Computed values

1. 3R-CaGe2 in R-3m, holes: r2SCAN with spin–orbit coupling (remark: The undoped crystal's own electrons and holes change the coefficient by 10 μV/K or more up to 10²⁰ per cm³ at 300 K, up to 10²⁰ at 600 K and up to 10²⁰ at 900 K, and the second set's often at heavier doping and lower temperature too. Those values, of which some even have their sign reversed, hang on the overlap, and on giving electrons and holes the same relaxation time. r2SCAN can close a real gap) thermopower at 900 K for a doping level of 1e+18 cm⁻³ -51 μV K⁻¹, thermopower at 900 K for a doping level of 1e+19 cm⁻³ -51 μV K⁻¹, thermopower at 900 K for a doping level of 1e+20 cm⁻³ -47 μV K⁻¹, thermopower at 900 K for a doping level of 1e+21 cm⁻³ 19 μV K⁻¹
2. GaPO3S in P1, #1, free holes: HSE06 with spin–orbit coupling thermopower at 900 K for a doping level of 1e+18 cm⁻³ 812 μV K⁻¹, thermopower at 900 K for a doping level of 1e+19 cm⁻³ 614 μV K⁻¹, thermopower at 900 K for a doping level of 1e+20 cm⁻³ 415 μV K⁻¹, thermopower at 900 K for a doping level of 1e+21 cm⁻³ 215 μV K⁻¹
3. Hf2Ni2GaSb in I-42d, #122, free holes: HSE06 with spin–orbit coupling thermopower at 900 K for a doping level of 1e+18 cm⁻³ -106 μV K⁻¹, thermopower at 900 K for a doping level of 1e+19 cm⁻³ 134 μV K⁻¹, thermopower at 900 K for a doping level of 1e+20 cm⁻³ 323 μV K⁻¹, thermopower at 900 K for a doping level of 1e+21 cm⁻³ 149 μV K⁻¹
4. PtIn6Ge2O9 in Fm-3m, electrons: r2SCAN with spin–orbit coupling thermopower at 900 K for a doping level of 1e+18 cm⁻³ -592 μV K⁻¹, thermopower at 900 K for a doping level of 1e+19 cm⁻³ -396 μV K⁻¹, thermopower at 900 K for a doping level of 1e+20 cm⁻³ -214 μV K⁻¹, thermopower at 900 K for a doping level of 1e+21 cm⁻³ -73 μV K⁻¹
5. TlAlSe2 in I4/mcm, #140, free holes: HSE06 with spin–orbit coupling thermopower at 900 K for a doping level of 1e+18 cm⁻³ 383 μV K⁻¹, thermopower at 900 K for a doping level of 1e+19 cm⁻³ 422 μV K⁻¹, thermopower at 900 K for a doping level of 1e+20 cm⁻³ 231 μV K⁻¹, thermopower at 900 K for a doping level of 1e+21 cm⁻³ 68 μV K⁻¹
6. AgScSeS in R3m, #160, electron carriers: HSE06 with spin–orbit coupling thermopower at 900 K for a doping level of 1e+18 cm⁻³ -733 μV K⁻¹, thermopower at 900 K for a doping level of 1e+19 cm⁻³ -535 μV K⁻¹, thermopower at 900 K for a doping level of 1e+20 cm⁻³ -338 μV K⁻¹, thermopower at 900 K for a doping level of 1e+21 cm⁻³ -154 μV K⁻¹
7. gamma′-GaSe in R-3m, #166, free holes: HSE06 with spin–orbit coupling thermopower at 900 K for a doping level of 1e+18 cm⁻³ 571 μV K⁻¹, thermopower at 900 K for a doping level of 1e+19 cm⁻³ 374 μV K⁻¹, thermopower at 900 K for a doping level of 1e+21 cm⁻³ 56 μV K⁻¹
8. BaMgSi in Pnma, #62, electron carriers: HSE06 with spin–orbit coupling thermopower at 900 K for a doping level of 1e+18 cm⁻³ 17 μV K⁻¹, thermopower at 900 K for a doping level of 1e+19 cm⁻³ -90 μV K⁻¹, thermopower at 900 K for a doping level of 1e+20 cm⁻³ -221 μV K⁻¹, thermopower at 900 K for a doping level of 1e+21 cm⁻³ -98 μV K⁻¹
9. AgHg2BS4 in Pmn2_1, #31, free holes: HSE06 with spin–orbit coupling thermopower at 900 K for a doping level of 1e+18 cm⁻³ 737 μV K⁻¹, thermopower at 900 K for a doping level of 1e+19 cm⁻³ 539 μV K⁻¹, thermopower at 900 K for a doping level of 1e+20 cm⁻³ 343 μV K⁻¹, thermopower at 900 K for a doping level of 1e+21 cm⁻³ 164 μV K⁻¹
10. La3SbO3 in C2/m, #12, free holes: HSE06 with spin–orbit coupling thermopower at 900 K for a doping level of 1e+18 cm⁻³ 667 μV K⁻¹, thermopower at 900 K for a doping level of 1e+19 cm⁻³ 474 μV K⁻¹, thermopower at 900 K for a doping level of 1e+20 cm⁻³ 278 μV K⁻¹, thermopower at 900 K for a doping level of 1e+21 cm⁻³ 81 μV K⁻¹
11. Sr3AlO4F in I4/mcm, #140, electron carriers: r2SCAN with spin–orbit coupling thermopower at 900 K for a doping level of 1e+18 cm⁻³ -533 μV K⁻¹, thermopower at 900 K for a doping level of 1e+19 cm⁻³ -337 μV K⁻¹, thermopower at 900 K for a doping level of 1e+20 cm⁻³ -161 μV K⁻¹, thermopower at 900 K for a doping level of 1e+21 cm⁻³ -77 μV K⁻¹
12. Ag3(SO4)F in P-43m, holes: r2SCAN with spin–orbit coupling (remark: The undoped crystal's own electrons and holes change the coefficient by 10 μV/K or more up to 10¹⁸ per cm³ at 900 K, and the second set's often at heavier doping and lower temperature too. Those values hang on the gap, and on giving electrons and holes the same relaxation time. r2SCAN usually makes a gap too narrow. HSE06 gives these bands a gap of 2.55 eV) thermopower at 900 K for a doping level of 1e+18 cm⁻³ 719 μV K⁻¹, thermopower at 900 K for a doping level of 1e+19 cm⁻³ 647 μV K⁻¹, thermopower at 900 K for a doping level of 1e+20 cm⁻³ 451 μV K⁻¹, thermopower at 900 K for a doping level of 1e+21 cm⁻³ 262 μV K⁻¹
13. NaSr3TaO6 in R-3c, #167, free holes: r2SCAN with spin–orbit coupling thermopower at 900 K for a doping level of 1e+18 cm⁻³ 863 μV K⁻¹, thermopower at 900 K for a doping level of 1e+19 cm⁻³ 664 μV K⁻¹, thermopower at 900 K for a doping level of 1e+20 cm⁻³ 466 μV K⁻¹, thermopower at 900 K for a doping level of 1e+21 cm⁻³ 270 μV K⁻¹
14. Ca2NbO3N in Cmc2_1, #36, free holes: r2SCAN with spin–orbit coupling (remark: The holes are so heavy that they may hop rather than move in bands, which the calculation assumes) thermopower at 900 K for a doping level of 1e+18 cm⁻³ 880 μV K⁻¹, thermopower at 900 K for a doping level of 1e+19 cm⁻³ 681 μV K⁻¹, thermopower at 900 K for a doping level of 1e+20 cm⁻³ 483 μV K⁻¹, thermopower at 900 K for a doping level of 1e+21 cm⁻³ 283 μV K⁻¹
15. ZnGa2Te3S in P1, #1, electron carriers: HSE06 with spin–orbit coupling thermopower at 900 K for a doping level of 1e+18 cm⁻³ -509 μV K⁻¹, thermopower at 900 K for a doping level of 1e+19 cm⁻³ -319 μV K⁻¹, thermopower at 900 K for a doping level of 1e+20 cm⁻³ -176 μV K⁻¹
16. Mg2Te3O8 in C2/c, holes: HSE06 with spin–orbit coupling thermopower at 900 K for a doping level of 1e+18 cm⁻³ 759 μV K⁻¹, thermopower at 900 K for a doping level of 1e+19 cm⁻³ 561 μV K⁻¹, thermopower at 900 K for a doping level of 1e+20 cm⁻³ 363 μV K⁻¹, thermopower at 900 K for a doping level of 1e+21 cm⁻³ 167 μV K⁻¹
17. Y2VO4(PO4) in I-4m2, #119, electron carriers: HSE06 with spin–orbit coupling thermopower at 900 K for a doping level of 1e+18 cm⁻³ -710 μV K⁻¹, thermopower at 900 K for a doping level of 1e+19 cm⁻³ -512 μV K⁻¹, thermopower at 900 K for a doping level of 1e+20 cm⁻³ -315 μV K⁻¹, thermopower at 900 K for a doping level of 1e+21 cm⁻³ -133 μV K⁻¹
18. alpha-TeO2 in P4_12_12, #92, electron carriers: HSE06 with spin–orbit coupling thermopower at 900 K for a doping level of 1e+18 cm⁻³ -771 μV K⁻¹, thermopower at 900 K for a doping level of 1e+19 cm⁻³ -573 μV K⁻¹, thermopower at 900 K for a doping level of 1e+20 cm⁻³ -375 μV K⁻¹, thermopower at 900 K for a doping level of 1e+21 cm⁻³ -180 μV K⁻¹
19. Sr2PdF6 in Cmce, #64, electron carriers: r2SCAN with spin–orbit coupling (remark: The electrons are so heavy that they may hop rather than move in bands, which the calculation assumes) thermopower at 900 K for a doping level of 1e+18 cm⁻³ -826 μV K⁻¹, thermopower at 900 K for a doping level of 1e+19 cm⁻³ -629 μV K⁻¹, thermopower at 900 K for a doping level of 1e+20 cm⁻³ -430 μV K⁻¹, thermopower at 900 K for a doping level of 1e+21 cm⁻³ -226 μV K⁻¹
20. Mg2ZnSeS2 in Cmc2_1, #36, electron carriers: HSE06 with spin–orbit coupling thermopower at 900 K for a doping level of 1e+18 cm⁻³ -448 μV K⁻¹, thermopower at 900 K for a doping level of 1e+19 cm⁻³ -255 μV K⁻¹, thermopower at 900 K for a doping level of 1e+20 cm⁻³ -95 μV K⁻¹
21. InNbO4 in Pnc2, holes: r2SCAN with spin–orbit coupling thermopower at 900 K for a doping level of 1e+18 cm⁻³ 819 μV K⁻¹, thermopower at 900 K for a doping level of 1e+19 cm⁻³ 620 μV K⁻¹, thermopower at 900 K for a doping level of 1e+20 cm⁻³ 423 μV K⁻¹, thermopower at 900 K for a doping level of 1e+21 cm⁻³ 229 μV K⁻¹
22. ordered Sr0.5Ca1.5Si in Pmc2_1, #26, electron carriers: HSE06 with spin–orbit coupling thermopower at 900 K for a doping level of 1e+18 cm⁻³ -458 μV K⁻¹, thermopower at 900 K for a doping level of 1e+19 cm⁻³ -365 μV K⁻¹, thermopower at 900 K for a doping level of 1e+20 cm⁻³ -203 μV K⁻¹, thermopower at 900 K for a doping level of 1e+21 cm⁻³ -105 μV K⁻¹
23. Rb2PbO3 in Cmc21, electrons: r2SCAN with spin–orbit coupling thermopower at 900 K for a doping level of 1e+18 cm⁻³ -553 μV K⁻¹, thermopower at 900 K for a doping level of 1e+19 cm⁻³ -356 μV K⁻¹, thermopower at 900 K for a doping level of 1e+20 cm⁻³ -173 μV K⁻¹, thermopower at 900 K for a doping level of 1e+21 cm⁻³ -52 μV K⁻¹
24. AsPO5 in C2/c, #15, free holes: HSE06 with spin–orbit coupling thermopower at 900 K for a doping level of 1e+18 cm⁻³ 855 μV K⁻¹, thermopower at 900 K for a doping level of 1e+19 cm⁻³ 657 μV K⁻¹, thermopower at 900 K for a doping level of 1e+20 cm⁻³ 459 μV K⁻¹, thermopower at 900 K for a doping level of 1e+21 cm⁻³ 264 μV K⁻¹
25. monoclinic SrCrO4, free holes: HSE06 with spin–orbit coupling (remark: The holes are so heavy that they may hop rather than move in bands, which the calculation assumes) thermopower at 900 K for a doping level of 1e+18 cm⁻³ 836 μV K⁻¹, thermopower at 900 K for a doping level of 1e+19 cm⁻³ 638 μV K⁻¹, thermopower at 900 K for a doping level of 1e+20 cm⁻³ 440 μV K⁻¹, thermopower at 900 K for a doping level of 1e+21 cm⁻³ 243 μV K⁻¹
26. Sr2ScAlSe5 in Cmc2_1, #36, free holes: HSE06 with spin–orbit coupling thermopower at 900 K for a doping level of 1e+18 cm⁻³ 664 μV K⁻¹, thermopower at 900 K for a doping level of 1e+19 cm⁻³ 466 μV K⁻¹, thermopower at 900 K for a doping level of 1e+20 cm⁻³ 273 μV K⁻¹, thermopower at 900 K for a doping level of 1e+21 cm⁻³ 110 μV K⁻¹
27. Cd3BeTe4 in P-43m, #215, electron carriers: HSE06 with spin–orbit coupling thermopower at 900 K for a doping level of 1e+18 cm⁻³ -385 μV K⁻¹, thermopower at 900 K for a doping level of 1e+19 cm⁻³ -200 μV K⁻¹, thermopower at 900 K for a doping level of 1e+20 cm⁻³ -91 μV K⁻¹
28. SrGa2Sb2O7 in R32, holes: HSE06 with spin–orbit coupling thermopower at 900 K for a doping level of 1e+18 cm⁻³ 773 μV K⁻¹, thermopower at 900 K for a doping level of 1e+19 cm⁻³ 574 μV K⁻¹, thermopower at 900 K for a doping level of 1e+20 cm⁻³ 379 μV K⁻¹, thermopower at 900 K for a doping level of 1e+21 cm⁻³ 199 μV K⁻¹
29. Ge3TeSe2 in P2_1/m, #11, free holes: HSE06 with spin–orbit coupling thermopower at 900 K for a doping level of 1e+18 cm⁻³ -123 μV K⁻¹, thermopower at 900 K for a doping level of 1e+19 cm⁻³ 134 μV K⁻¹, thermopower at 900 K for a doping level of 1e+20 cm⁻³ 185 μV K⁻¹, thermopower at 900 K for a doping level of 1e+21 cm⁻³ 55 μV K⁻¹
30. ordered Sn0.25Ge0.75S in Pm, #6, free holes: r2SCAN with spin–orbit coupling (remark: The undoped crystal's own electrons and holes change the coefficient by 10 μV/K or more up to 10¹⁸ per cm³ at 900 K, and the second set's often at heavier doping and lower temperature too. Those values hang on the gap, and on giving electrons and holes the same relaxation time. r2SCAN usually makes a gap too narrow. HSE06 gives these bands a gap of 1.45 eV) thermopower at 900 K for a doping level of 1e+18 cm⁻³ 689 μV K⁻¹, thermopower at 900 K for a doping level of 1e+19 cm⁻³ 533 μV K⁻¹, thermopower at 900 K for a doping level of 1e+20 cm⁻³ 336 μV K⁻¹, thermopower at 900 K for a doping level of 1e+21 cm⁻³ 148 μV K⁻¹
31. BaS3O9 in P21, electrons: HSE06 with spin–orbit coupling (remark: The electrons are so heavy that they may hop rather than move in bands, which the calculation assumes) thermopower at 900 K for a doping level of 1e+18 cm⁻³ -775 μV K⁻¹, thermopower at 900 K for a doping level of 1e+19 cm⁻³ -576 μV K⁻¹, thermopower at 900 K for a doping level of 1e+20 cm⁻³ -377 μV K⁻¹, thermopower at 900 K for a doping level of 1e+21 cm⁻³ -172 μV K⁻¹
32. rock-salt BaSe in Fm-3m, #225, electron carriers: r2SCAN with spin–orbit coupling thermopower at 900 K for a doping level of 1e+18 cm⁻³ -640 μV K⁻¹, thermopower at 900 K for a doping level of 1e+19 cm⁻³ -443 μV K⁻¹, thermopower at 900 K for a doping level of 1e+20 cm⁻³ -249 μV K⁻¹, thermopower at 900 K for a doping level of 1e+21 cm⁻³ -90 μV K⁻¹